At the DFT (r2SCAN) level, uranium oxysulphide (P4/nmm) shows a calculated band gap with spin-orbit coupling of 0.00 eV. According to DFT (r2SCAN), R-niobium(V) oxide has a formation energy of -2.88 eV/atom. In experiments on Nb2O5 (monoclinic), the formation enthalpy is -1897 kJ/mol, or -2.809 eV/atom (298 K). According to DFT (r2SCAN), CoNi2 (C2/m) has a formation energy of 0.01 eV/atom. According to DFT (r2SCAN), Zr4Os2C (Fd-3m) has a calculated band gap of 0.00 eV. According to r²SCAN+rVV10, C12H19NO7 (P21) has an electron density of states mass of 22 m_e, an effective density of conduction states at 300 K of 2.6e+21 per cm³, a distance to the next conduction band of 0.00 eV, a hole mass of 10 m_e, a hole density of states mass of 13 m_e and an effective density of valence states at 300 K of 1.2e+21 per cm³. According to DFT (r2SCAN), Sc3AsS2 (Immm) has a resistivity at 300 K (a) of 22 μΩ cm, a resistivity at 300 K (b) of 22 μΩ cm and a resistivity at 300 K (c) of 23 μΩ cm. According to r²SCAN+rVV10 with HSE06 band edges, the ZrPtGe(100) [Pnma]/ScTaO4(11-1) [P2/c] interface (remark: this method failed a lab check: a barrier's change between two metals on one substrate) has an electron barrier of 1.02 eV and a hole barrier of 4.77 eV. At the DFT (r2SCAN) level, vanadium monosulfide (P63/mmc) (calculated at 300 K) shows a lattice thermal conductivity (a) of 22 W/(m K), a lattice thermal conductivity (b) of 22 W/(m K) and a lattice thermal conductivity (c) of 26 W/(m K). At the hybrid DFT (HSE06) level, a defect pair of an antimony substitutional on silicon and a phosphorus substitutional on germanium in zinc-blende Si0.5Ge0.5 (F-43m) (ordered alloy structure) shows a binding energy (positive if they attract) (Fermi level at the conduction band's bottom) of 0.48 eV and a binding energy (positive if they attract) (between neutral defects) of 0.48 eV. According to r²SCAN with HSE06 band edges, interstitial hydrogen in MoY6O12 (R-3) (remark: further charges may be stable) has a unpaired electrons (charge +1) of 0.00 and a unpaired electrons (charge 0) of 1. According to hybrid DFT (HSE06), KBaP (F-43m) (-1.2% biaxial strain in the (110) plane) has a volume of 36.5 Å³/atom. According to Boltzmann equation in the hybrid HSE06, with Cd's mass set to 200.6, Ag2CdGeTe4 (I-4) (temperature: 300, mass of: Cd, mass: 200.6) has a mean lattice thermal conductivity at 300 K by the Boltzmann equation in HSE06, with one element's mass changed of 1.26 W/(m K), a lattice thermal conductivity in its best direction at 300 K by the Boltzmann equation in HSE06, with one element's mass changed of 1.29 W/(m K), a lattice thermal conductivity in its worst direction at 300 K by the Boltzmann equation in HSE06, with one element's mass changed of 1.25 W/(m K), a ratio of the best direction's lattice thermal conductivity to the worst's at 300 K by the Boltzmann equation in HSE06, with one element's mass changed of 1.04, a mean lattice thermal conductivity with one isotope of each element at 300 K by the Boltzmann equation in HSE06, with one element's mass changed of 1.27 W/(m K) and a mean width of the phonons, as a share of their frequency, at 300 K by the Boltzmann equation in HSE06, with one element's mass changed of 4.60 %.